Simulation summary

Li2ZrF6 (space group P-31m) by r2SCAN+rVV10 → minimum optical vibrational frequency 162 cm⁻¹, highest zone-centre vibrational frequency including the LO shift 643 cm⁻¹, Li vibrational wavenumber (in phase with its own images) 383 cm⁻¹
cesium barium iodide (Cs4BaI6) (space group Immm) by r2SCAN+rVV10 → minimum optical vibrational frequency 30 cm⁻¹, maximum vibrational wavenumber 103 cm⁻¹